crystal  space group  functional  result
tetragonal ordered Ba0.2Ca0.8Zn  #123  r2SCAN meta-GGA  shortest Ca–Zn bond length 3.12 Å; shortest Ba–Zn bond length 3.49 Å
triclinic GdSc3(BO3)4  #2  r2SCAN meta-GGA  shortest B–O bond length 1.37 Å; shortest Sc–O bond length 2.06 Å; shortest Gd–O bond length 2.30 Å